First-principles data

According to DFT (LDA), Ba3Ni (Cmmm) has a theoretical Eg of 0.00 eV.
At the DFT (r2SCAN) level, Li2BaIn (Pmmn) shows a modulus of rigidity of 8 GPa and a modulus of elasticity in tension of 21 GPa.
According to hybrid DFT (HSE06), a nitrogen–lutetium defect pair (N_O–Lu_Hf) in monoclinic HfO2 (remark: the host may rearrange around Lu_Hf–N_O(+1)) has a net magnetic moment of the defect with charge +1 of 1 μ_B.
At the DFT (r2SCAN) level, orthorhombic Ba3In2MoO9 (Immm, #71) (at 300 K) shows a lattice thermal conductivity of 2.4 W m-1 K-1, a phonon thermal conductivity of the isotopically pure crystal of 2.4 W m-1 K-1, a polycrystalline lattice thermal conductivity (100 nm grain size) of 2.1 W m-1 K-1, a thermal diffusivity of the lattice of 1.0 mm²/s, a constant-volume heat capacity of 2.38 MJ/(m³ K) and a heat-capacity-weighted anharmonic phonon linewidth as a percentage of frequency of 4.0.
According to TASK, LuAu4Sn (P6/mmm) has a density of states within about 0.2 eV of the Fermi energy of 0.352 states/eV per atom.
According to DFT (r2SCAN), hexagonal Ca3Ni8In4 (P63mc, #186) has a B0 of 91 GPa.
According to r2SCAN+rVV10, a-Hf0.56La0.44O1.78 (remark: a learned potential made the glass) has a material density of 7.923 g/cm^3, a modulus of elasticity in tension of 104.580 GPa, an average cation coordination of 6.578, a mean bond length of 2.294 Å and a formation energy of -3.761 eV atom⁻¹.
At the DFT (r2SCAN) level, rhombohedral Bi6CrO12 (R-3, #148) shows a number of electrons in occupied 6s states per Bi atom of 1.7, a mean energy of the filled bismuth 6s states measured from the valence band edge of -8.39 eV, a number of electrons in occupied 6p states per Bi atom of 1.3, a mean energy of the filled bismuth 6p states measured from the valence band edge of -3.97 eV, a number of electrons in occupied 3d states per Cr atom of 3.9 and a mean energy of the filled chromium 3d states measured from the valence band edge of -3.96 eV.
According to DFT (r2SCAN), orthorhombic K2EuCdBiSb (I212121, #24) has a lowest ω_opt(Γ) (< 0 if imaginary) of 44.87 cm-1.
According to DFT (r2SCAN), trigonal ZnS (P3m1, #156) has a strongest IR peak position of 274 cm-1, a band strength A of the most intense IR absorption of 337 km/mol, a total integrated IR intensity of 535 km/mol and a frequency of the highest polar LO mode of 343 cm-1. Experimentally, ZnS (zincblende, F-43m) has a zone-centre LO phonon of 352 cm⁻¹ (298 K).
At the r2SCAN+rVV10 with HSE06 band edges level, molybdenum on the niobium site (Mo_Nb) in orthorhombic K3NbSe4 (Pnma, #62) shows a donor level (+/0) above Ev of 1.30 eV, a donor ionization energy (+/0) of 1.36 eV, an acceptor ionization energy (0/−) of 2.08 eV and an acceptor level (0/−) below Ec of 0.57 eV.
At the r2SCAN+rVV10 level, triclinic C10H24Mn2O14 (P-1, #2) shows a theoretical Eg of 3.31 eV.